## antiperovskite Ba3SnO
r2SCAN results
unit cell volume (Z = 1): 163.4 Å³

## zirconium titanium nickel silicide (ZrTiNi2Si2) (R3m)
LDA results
unit cell volume (hexagonal axes): 262.6 Å³
number of formula units Z: 3
volume per atom: 14.59 Å³